DFT results

rhombohedral NaAgTa₂O₆ (R3̄) / DFT-r2SCAN / shear modulus 23.3 GPa / Young's modulus 65 GPa
TiP-type hafnium monophosphide / DFT-r2SCAN / shear modulus 90.4 GPa / Young's modulus 227 GPa
2H-LiNbS₂ (P6₃/mmc) / DFT-PBE / shear modulus 57 GPa / Young's modulus 138 GPa
monoclinic W₂NiBe₂Si (C2/m) / DFT-r2SCAN / shear modulus 183 GPa / Young's modulus 445 GPa
ilmenite-type sodium metabismuthate / DFT-r2SCAN / shear modulus 32 GPa / Young's modulus 82 GPa
tetragonal YRe₂Os₂B₄ (P4̄) / DFT-PBE / shear modulus 78 GPa / Young's modulus 213 GPa
L21 Ni₂TiSn / DFT-r2SCAN / shear modulus 46 GPa / Young's modulus 127 GPa
orthorhombic BaYAgTe₃ (Cmcm) / r²SCAN+rVV10 / shear modulus 20.7 GPa / Young's modulus 53.1 GPa